Computed values

formula; symmetry; functional; average interband contribution to Im(ε) in the 800–2500 nm range
BaAgAlSn2; I-4m2, no. 119; r2SCAN; 26
Gd2Ir2Be; Immm, no. 71; r2SCAN; 28
Ti6P2N; C2/m, no. 12; r2SCAN; 33
TiPd2Pt5; Pbam, no. 55; r2SCAN; 74
Ba3Ga4Ge4; C2/m, no. 12; r2SCAN; 22
Ti6BN3; P21/m; r2SCAN; 36
Ca3IrAl3Ge2; P-62m; r2SCAN; 14
Sr2AgSi; R3m; r2SCAN+rVV10; 18
Y4PtAsSe2; P2/m, no. 10; r2SCAN; 15
WPt14Cu; P4/mmm, no. 123; r2SCAN; 82
SrAg6Si2; P4/mmm, no. 123; r2SCAN; 26
YRu2B2; I4/mmm; r2SCAN; 9.9
LaPtAlSi2; I4mm, no. 107; r2SCAN; 25
YScIr; P-62m, no. 189; r2SCAN; 22
Mg5NiPd2In2; P4/mbm, no. 127; r2SCAN; 57
Tc3Pd; P63/mmc; r2SCAN; 53